Simulation summary

Compound	Symmetry	System	Method	Result
tetragonal Fe5Ni4	I4/mmm, no. 139	-	phonons alone in PBEsol, with the spins held in order, at 300 K	intrinsic (phonon-limited) resistivity ρ at room temperature 3.45 μΩ·cm; electron mean free path due to electron-phonon scattering at room temperature 40.2 nm
cubic Sc4RhPt3	Im-3m, no. 229	spin-orbit: if heavy	the Boltzmann equation for a metal (on r2SCAN's electron-phonon coupling, with PBEsol's spin-orbit correction)	intrinsic (phonon-limited) resistivity ρ at room temperature 15.57 μΩ·cm; phonon-limited resistivity at room temperature along the most conductive direction (r2SCAN, with any spin-orbit correction) 15.57 μΩ·cm; maximum-to-minimum directional resistivity ratio from r2SCAN with any spin-orbit coupling correction 1.00; electron mean free path λ at room temperature (r2SCAN, with any SOC correction) 6.3 nm; Drude relaxation time at room temperature (r2SCAN, with any spin-orbit correction) 8.0 fs; line resistivity at 8 nm linewidth and 300 K (square cross-section, r2SCAN with any spin-orbit coupling correction) 21.2 μΩ·cm